First-principles data

Formula & Symmetry & Functional & Result \\
\hline
Li4HgN2 & R-3m & DFT-r2SCAN & volume of the conventional unit cell (hexagonal axes) 230.3 Å³; number of atoms in the cell 21 \\
BaSc$_{2}$OF$_{6}$ & #65 & DFT-r2SCAN & volume of the conventional unit cell (40 atoms) 558.8 Å³ \\
C$_{14}$H$_{12}$BF$_{2}$NO$_{2}$ & #9 & r2SCAN+rVV10 & volume of the conventional unit cell (Z = 4) 1204 Å³ \\
HfNi4Li & F-43m & DFT-HSE06 & volume of the conventional unit cell (Z = 4) 299.7 Å³ \\
BaSr2Ta2O8 & R-3m & DFT-HSE06 & volume of the conventional unit cell (hexagonal axes) 635.7 Å³; number of formula units Z 3 \\
Ta3AgAu & I4mm & SOGGA & volume of the conventional unit cell 170.3 Å³; number of formula units Z 2; volume per atom 17.03 Å³ \\
ordered MgTe$_{0.2}$Se$_{0.8}$ & #156 & r2SCAN+rVV10 & volume of the conventional unit cell 548.2 Å³; number of atoms in the cell 20 \\
Ti$_{3}$Nb$_{2}$C$_{4}$ & #12 & DFT-r2SCAN & volume of the conventional unit cell (Z = 2) 209.7 Å³ \\